DFT results

| crystal | space group | system | method | remark | result |
|---|---|---|---|---|---|
| GeSi5 | I-4m2 | -1% strain applied along the [110] axis | hybrid DFT (HSE06) | - | calculated direct gap E_g,dir 1.185 eV |
| KNa2SbSe4 | I-42m | - | r²SCAN+rVV10 shifted to the HSE06 gap | - | refractive index in the long-wavelength limit 2.17; high-frequency relative permittivity 4.71; real refractive index (589 nm) 2.33; static electronic birefringence 0.056; 589 nm birefringence 0.062; optical absorption edge at 1 μm⁻¹ (direct transitions only) 2.94 eV |
| BaZnGa3 | I4mm | - | DFT (r2SCAN) | - | Fermi-level density of states 0.39 per eV per atom |
| Li2CrTiO4 | Pnma | - | r²SCAN+U | - | avg. Bader charge (Li) 0.91 e; avg. Bader charge (Cr) 1.79 e; avg. Bader charge (Ti) 2.01 e; avg. Bader charge (O) -1.40 e |
| Ni6Si2B | P-62m | - | DFT (r2SCAN) | - | minimum nickel–boron bond distance d_min 2.05 Å; minimum nickel–silicon bond distance d_min 2.34 Å |
| GdInTe2 | R-3m | - | hybrid DFT (HSE06) | - | calculated bandgap energy 0.21 eV |
| NdBr2Cl | Cmcm | - | r²SCAN+rVV10 | - | m*_h,∥c 0.54 m_0; m_h* along b 3.5 m_0; hole effective mass along a 4.0 m_0 |
| Ca2TiSnSi2O10 | P-1 | mobile electrons | r²SCAN + SOC | The electrons are so heavy that they may hop rather than move in bands, which the calculation assumes | S (600 K, doping 1e+18 cm⁻³) -778 uV/K; S (600 K, doping 1e+19 cm⁻³) -579 uV/K; S (600 K, doping 1e+20 cm⁻³) -380 uV/K; S (600 K, doping 1e+21 cm⁻³) -174 uV/K |
| NiCN2 | P63/mmc | (10-10) surface, ending in CN2 over 2 Ni | DFT (r2SCAN) | - | E_surf 0.69 J/m^2 |
| La5Zn2Bi | I4/mcm | - | DFT (r2SCAN) | - | net spin magnetisation including spin-orbit coupling 0.61 μB per formula unit |
| TiSe2O5 | C2/c | - | r²SCAN+U+rVV10 | - | elastic shear modulus 29.2 GPa; E 72.1 GPa; Poisson's ratio (μ) 0.23; crystallographic density D_x 4.28 g cm⁻³; bulk modulus −V(∂P/∂V) 34.1 GPa; universal elastic anisotropy (A_U) 7.8 |
| CoWTeO6 | P21212 | - | r²SCAN+U+rVV10 | - | m_h* along b 2.9 m_0; hole effective mass along a 3.1 m_0; m*_h,∥c 29 m_0 |
| Cr2AlB6 | P6/mmm | - | DFT (r2SCAN) | - | ħω_p 3.32 eV; RMS Fermi velocity 4.24 ×10⁵ m/s; bulk resistivity × electron mean free path 20.4 ×10⁻¹⁶ Ω m²; minimum plasma frequency 2.93 eV; highest plasma frequency ω_p in any direction 3.49 eV; resistivity–mean free path product along the best axis 19.7 ×10⁻¹⁶ Ω m² |
| BaSb2Se4 | P21/c | - | r²SCAN+rVV10 | - | elastic stiffness constant C44 18.0 GPa; elastic stiffness constant C55 22.2 GPa; elastic stiffness constant C66 14.6 GPa; elastic stiffness constant C15 1.5 GPa; elastic stiffness constant C25 1.8 GPa; elastic stiffness constant C35 2.3 GPa |
| V2CrIr2CuAl2 | P-4m2 | - | DFT (r2SCAN) | - | per-atom electron population of the occupied Cu(3d) states 9.7; Cu 3d-band center vs. E_F (occupied states) -3.62 eV; per-atom electron population of the occupied Al(3p) states 2.5; Al 3p-band center vs. E_F (occupied states) -4.16 eV |
| Zn2SnSiSb4 | I-4 | - | WC | - | enthalpy of formation 0.09 eV atom⁻¹ |
| (010)-oriented Ca2Bi2O5 surface | P-1 | top layer CaBi, then BiO | DFT (r2SCAN) | - | E_surf 0.81 J/m^2 |
| MgIn4SnS8 | R3m | - | DFT (r2SCAN) | - | phonon contribution to the Helmholtz free energy (T = 50 K) 33 meV atom⁻¹; phonon contribution to the Helmholtz free energy (T = 100 K) 29 meV atom⁻¹; phonon contribution to the Helmholtz free energy (T = 200 K) 9 meV atom⁻¹; phonon contribution to the Helmholtz free energy (T = 298 K) -20 meV atom⁻¹; phonon contribution to the Helmholtz free energy (T = 600 K) -154 meV atom⁻¹; phonon contribution to the Helmholtz free energy (T = 1000 K) -390 meV atom⁻¹ |
| CsKCa2As2 | P4mm | - | r²SCAN+rVV10 | - | energy spacing of the two uppermost valence bands 0.23 eV |
| AuCu3-type YIn3 | Pm-3m | (110) surface | DFT (LDA) | - | E_surf 1.04 J/m^2 |
| brownmillerite Sr2In2O5 | - | +2.4% equibiaxial strain in (100), other strain components zero | DFT (r2SCAN) | - | lowest optical phonon frequency at Γ (imaginary shown as negative) 53.62 1/cm; mean electronic dielectric constant ε_∞ 3.906; long-wavelength index of refraction (isotropic average) 1.976 |
| Zr2Ni2InBi | I-42d | - | r²SCAN shifted to the HSE06 gap | - | calculated absorption onset energy minus bandgap 0.24 eV; optical absorption edge at 10 μm⁻¹ (direct transitions only) 1.26 eV; direct optical absorption coefficient α at λ = 589 nm 47 per μm; ideal solar cell efficiency η (thickness L = 0.5 μm, direct absorption) 12.6 % |
| Cu3Au4Al2 | C2/m | - | DFT (r2SCAN) | - | elastic shear modulus 29.8 GPa; E 83.9 GPa; Poisson's ratio (μ) 0.41; crystallographic density D_x 12.9 g cm⁻³; bulk modulus −V(∂P/∂V) 153 GPa; universal elastic anisotropy (A_U) 5.6 |
| Ta2AuC | R-3m | - | DFT (r2SCAN) | metallic, and in good metals electrons carry most of the heat | B/G ratio 2.35; longitudinal sound velocity 4.73 km s⁻¹; transverse sound velocity 2.47 km s⁻¹; v_m 2.76 km s⁻¹; θ_D 335 K; minimum lattice thermal conductivity 0.89 W m-1 K-1 |